At the r²SCAN level, cubic HfMn₃Rh₄ (Im3̄m, no. 229) shows a magnetic moment per formula unit of 13.61 μB. According to r²SCAN, monoclinic Ru₄SeS₇ (Pm, no. 6) has a magnetic moment per formula unit of 0.00 μB. At the r²SCAN+U level, rhombohedral CrTiCl₆ (R3, no. 146) shows a magnetic moment per formula unit of 0.00 μB. At the r²SCAN level, tetragonal Ta₈Zn (I4/mmm, no. 139) shows a magnetic moment per formula unit of 0.00 μB. According to r²SCAN, tetragonal Mg₄Rh₃ (I4/mmm, no. 139) has a magnetic moment per formula unit of 0.00 μB. At the r²SCAN level, orthorhombic MgNi₃PdAg₄ (Imm2, no. 44) (remark: another spin order may be lower) shows a magnetic moment per formula unit of 1.44 μB. At the PBEsol+U level, orthorhombic TiNbO₄ (F222, no. 22) (remark: another spin order may be lower) shows a magnetic moment per formula unit of 0.74 μB. According to r²SCAN, rhombohedral Ni₃Be₃As₂ (R3̄m, no. 166) has a magnetic moment per formula unit of 0.00 μB. According to GGA-PBEsol, trigonal WCo₄Al (P3̄m1, no. 164) (remark: another spin order may be lower) has a magnetic moment per formula unit of 0.93 μB. At the DFT-LDA level, monoclinic Co₄Pd₃Ni₂ (C2/m, no. 12) shows a magnetic moment per formula unit of 9.22 μB. At the r²SCAN+rVV10 level, orthorhombic AcIrO₃ (Pnma, no. 62) shows a magnetic moment per formula unit of 0.00 μB. According to r²SCAN, orthorhombic Sc₂Mg₃Co₂ (Cmmm, no. 65) has a magnetic moment per formula unit of 0.00 μB. According to GGA-PBEsol, CaGaSn (P63/mmc) has a magnetic moment per formula unit of 0.00 μB. According to GGA-PBE, tetragonal CsScBr₄ (I4₁/a, no. 88) has a magnetic moment per formula unit of 0.00 μB. According to GGA-PBE, monoclinic NbV₃O₈ (C2/m, no. 12) (remark: another spin order may be lower) has a magnetic moment per formula unit of 4.00 μB. According to r²SCAN, tetragonal germanium disulfide (I4̄2d, no. 122) has a magnetic moment per formula unit of 0.00 μB. At the r²SCAN level, tetragonal Fe₃Co₂ (I4/mmm, no. 139) shows a magnetic moment per formula unit of 12.33 μB. At the r²SCAN+rVV10 level, tetragonal Ca₄Bi₂Al₈Te₁₃ (I4̄, no. 82) shows a magnetic moment per formula unit of 0.00 μB. According to DFT-LDA, orthorhombic Fe₂Ni₃ (Immm, no. 71) (remark: another spin order may be lower) has a magnetic moment per formula unit of 7.11 μB. At the r²SCAN+rVV10 level, tetragonal Na₅BaSb₃ (P4/mmm, no. 123) shows a magnetic moment per formula unit of 0.00 μB. At the r²SCAN level, orthorhombic CuMnO₃ (Cmmm, no. 65) shows a magnetic moment per formula unit of 2.03 μB. At the r²SCAN level, rhombohedral MgGaZrN₃ (R3m, no. 160) shows a magnetic moment per formula unit of 0.00 μB. According to rSCAN, MnZn (Pm-3m) (remark: other calculations of this phase find no net moment) has a magnetic moment per formula unit of 3.84 μB. At the r²SCAN level, HfIr (P4/mmm) shows a magnetic moment per formula unit of 0.00 μB.